Simulation summary

crystal	theory	remark	result
Al0.75In0.25P–Al0.375Ga0.625As0.75P0.25 heterointerface on GaAs(001)	HSE06 + spin-orbit coupling	-	conduction band offset of the second layer with respect to the first layer 0.378 eV; valence band offset of the first layer with respect to the second layer -0.549 eV; calculated energy gap of the first layer 2.049 eV; calculated energy gap of the second layer 1.878 eV
Al0.5Ga0.5As0.625Sb0.375–AlSb0.0625P0.9375 heterointerface on GaAs(001)	HSE06 + spin-orbit coupling	-	conduction band offset of the second layer with respect to the first layer -0.603 eV; valence band offset of the first layer with respect to the second layer 1.001 eV; calculated energy gap of the first layer 1.276 eV; calculated energy gap of the second layer 1.674 eV
Zn0.125Cd0.875Te/Hg0.3125Mg0.6875S0.125Te0.875 on Zn0.25Cd0.75Te(001)	HSE06 + spin-orbit coupling	-	conduction band offset of the second layer with respect to the first layer -0.0586 eV; valence band offset of the first layer with respect to the second layer 0.292 eV; calculated energy gap of the first layer 1.30 eV; calculated energy gap of the second layer 1.54 eV
Ga0.375In0.625P–AlAs heterointerface on GaAs(001)	HSE06 + spin-orbit coupling	-	conduction band offset of the second layer with respect to the first layer 0.111 eV; valence band offset of the first layer with respect to the second layer 0.115 eV; calculated energy gap of the first layer 1.745 eV; calculated energy gap of the second layer 1.971 eV
Zn0.4375Mg0.5625Te/CdS0.3125Te0.6875 on CdS0.3125Te0.6875(001)	HSE06 + spin-orbit coupling	-	conduction band offset of the second layer with respect to the first layer -1.066 eV; valence band offset of the first layer with respect to the second layer -0.213 eV; calculated energy gap of the first layer 2.430 eV; calculated energy gap of the second layer 1.151 eV
GaSb–Ga0.0625Al0.9375Sb heterointerface on GaSb(001)	HSE06 + spin-orbit coupling	-	conduction band offset of the second layer with respect to the first layer 0.414 eV; valence band offset of the first layer with respect to the second layer 0.420 eV; calculated energy gap of the first layer 0.589 eV; calculated energy gap of the second layer 1.42 eV
ZnSe0.6875Te0.3125/Ge on GaAs(110)	HSE06 + spin-orbit coupling	this method failed a lab check: barrier for electrons	conduction band offset of the second layer with respect to the first layer -0.238 eV
In0.4375Al0.375Ga0.1875As0.375Sb0.625/AlAs0.3125Sb0.6875 on InAs0.6875Sb0.3125(001)	HSE06 + spin-orbit coupling	-	conduction band offset of the second layer with respect to the first layer 0.345 eV; valence band offset of the first layer with respect to the second layer 0.136 eV; calculated energy gap of the first layer 0.680 eV; calculated energy gap of the second layer 1.16 eV